First-principles data

We ran MACE-MPA-0 (machine-learned potential) on PtGeO3 (space group Cc) and found that its unit cell volume (20 atoms) is 250.1 Å³. We ran r2SCAN+rVV10 on Ga2WN4 (space group I-4) and found that its unit cell volume is 185.8 Å³ and its number of atoms in the cell is 14. We ran r2SCAN on Sr3PuRe2N8 (space group P-3m1) and found that its unit cell volume (Z = 1) is 230.9 Å³. When Sr2CaAs2 (space group P-3m1) is calculated with r2SCAN+rVV10, the unit cell volume is 153.0 Å³, the number of atoms in the cell is 5 and the volume per atom is 30.60 Å³. We ran SevenNet-l3i5 (machine-learned potential) on Ba3Zr2HfO9 (space group P-3m1) and found that its unit cell volume is 228.3 Å³ and its number of formula units Z is 1. When W6IrPt (space group P4/mmm) is calculated with BLYP, the unit cell volume (8 atoms) is 131.2 Å³ and the volume per atom is 16.40 Å³. When B2 MgAu (space group Pm-3m) is calculated with r2SCAN, the unit cell volume is 35.02 Å³ and the number of atoms in the cell is 2. When HfZr2GeO8 (space group I-42m) is calculated with r2SCAN, the unit cell volume (Z = 2) is 262.3 Å³.